DFT results

1. tetragonal IrAlSi in #129: r2SCAN meta-GGA ρ 9.02 g/cm³, E$_{coh}$ 5.68 eV/atom, Fermi-level density of states 0.32 per eV per atom
2. Rb3AlF6 in Fm-3m: DFT (PBE) ρ 3.58 g/cm³, energy relative to competing phases 6 meV atom⁻¹, E$_{coh}$ 4.40 eV/atom